tetragonal SnInV6 (P4/mmm) | r²SCAN | ρ_calc 7.15 g cm⁻³ | energy relative to competing phases 42 meV/atom | cohesive energy Ec 4.26 eV per atom | DOS at EF 0.81 per eV per atom